Simulation summary

tetragonal PtTeO4 [I-4]
functional: TM
volume of the conventional unit cell: 172.4 Å³
number of formula units Z: 2

monoclinic TaMoCr2C2 [Pm]
functional: SevenNet-l3i5 (machine-learned potential)
volume of the conventional unit cell (Z = 1): 70.38 Å³

monoclinic Au2HgGeS2Te2 [C2]
functional: optPBE-vdW
volume of the conventional unit cell: 473.5 Å³
number of formula units Z: 2

InGa3Al2As2Sb4 [P1]
functional: MACE-MPA-0 (machine-learned potential)
volume of the conventional unit cell (12 atoms): 343.3 Å³

rhombohedral Ni4Ag [R-3m]
functional: PBEsol
volume of the conventional unit cell (hexagonal axes): 176.1 Å³
number of formula units Z: 3

cubic Sc2AlIn [Fm-3m]
functional: HSE06
volume of the conventional unit cell (16 atoms): 333.5 Å³

rhombohedral Zn2GaAl3O8 [R-3m]
functional: PBE
volume of the conventional unit cell (hexagonal axes): 421.2 Å³
number of formula units Z: 3
volume per atom: 10.03 Å³

tetragonal AlSb2Te [P4/mmm]
functional: r²SCAN+rVV10
volume of the conventional unit cell: 108.6 Å³
number of atoms in the cell: 4
volume per atom: 27.15 Å³

chalcopyrite CdSiAs2 [I-42d]
functional: HSE06
volume of the conventional unit cell (16 atoms): 383.7 Å³
volume per atom: 23.98 Å³

layered perovskite NaLaTiO4
functional: HSE06
volume of the conventional unit cell (14 atoms): 184.2 Å³

tetragonal TaAsO5 [P4/nmm]
functional: PBEsol
volume of the conventional unit cell (14 atoms): 178.8 Å³

tetragonal HfNi12Ga3 [P4/mmm]
functional: r2SCAN
volume of the conventional unit cell: 183.2 Å³
number of formula units Z: 1

monoclinic Cs2NaVO4 [P21/m]
functional: HSE06
volume of the conventional unit cell (16 atoms): 315.6 Å³

monoclinic MgAgGaSe3 [Cm]
functional: PET-MAD-S 1.6 (machine-learned potential)
volume of the conventional unit cell: 305.1 Å³
number of atoms in the cell: 12

orthorhombic Ba2PtZn [Amm2]
functional: r2SCAN
volume of the conventional unit cell (Z = 2): 263.5 Å³

ScNiZnAl [F-43m]
functional: r2SCAN
volume of the conventional unit cell: 233.9 Å³
number of formula units Z: 4

rhombohedral PbSnS2 [R3m]
functional: LDA
volume of the conventional unit cell (hexagonal axes, 12 atoms): 363.2 Å³

orthorhombic V2CoGa [Ama2]
functional: MACE-MPA-0 (machine-learned potential)
volume of the conventional unit cell: 201.9 Å³
number of atoms in the cell: 16

hexagonal Mg6GaGe2 [P-62m]
functional: r2SCAN
volume of the conventional unit cell: 179.5 Å³
number of atoms in the cell: 9

rhombohedral Be3ZnSTe3 [R3m]
functional: r²SCAN+rVV10
volume of the conventional unit cell (hexagonal axes): 517.4 Å³
number of formula units Z: 3

triclinic FeCo3Ni2 [P-1]
functional: PBEsol
volume of the conventional unit cell (12 atoms): 126.4 Å³

NaS2 [I-42d]
functional: r²SCAN+rVV10
volume of the conventional unit cell (48 atoms): 1053 Å³

tetragonal Ag4RhNi [I422]
functional: r2SCAN
volume of the conventional unit cell: 197.7 Å³
number of formula units Z: 2

GdCu18In9Ga8O36 [P-3m1]
functional: r2SCAN
volume of the conventional unit cell: 902.9 Å³
number of formula units Z: 1